First-principles data

formula	space group	method	result
ZnTi4N2	Cmcm, no. 63	r²SCAN	cell volume V 343.3 Å³; number of atoms in the cell 28
AuKTe2	P4/mbm, no. 127	HSEsol	cell volume V 263.7 Å³; number of formula units Z 2
W2Se3Te	Cm, no. 8	HSE06+D3(BJ)	cell volume V 241.2 Å³; number of formula units Z 2
BiCu2Hg	Pmmn, no. 59	PET-OMat-S (machine-learned potential)	cell volume V (8 atoms) 163.4 Å³; volume per atom 20.42 Å³
C16H11ClO	P1, no. 1	r²SCAN+D3(BJ)	cell volume V 287.4 Å³; number of formula units Z 1
Co2ErB2	I4/mmm, no. 139	r²SCAN	cell volume V 113.8 Å³; number of atoms in the cell 10
LuCs3Cl6	P21/c, no. 14	r²SCAN	cell volume V (20 atoms) 756.8 Å³
RuNbLiGe	F-43m, no. 216	r²SCAN	cell volume V 225.5 Å³; number of atoms in the cell 16
NaCaMgZrCo3Si3	P4mm	r²SCAN+rVV10	cell volume V (20 atoms) 360.8 Å³
wurtzite AlN	-	PET-OMAD-S (machine-learned potential)	cell volume V (4 atoms) 41.87 Å³
CdSiN2	I-42d, no. 122	HSE06	cell volume V 188.0 Å³; number of formula units Z 4
ordered InAs0.8Sb0.2	I-4, no. 82	LDA	cell volume V (20 atoms) 575.5 Å³; volume per atom 28.77 Å³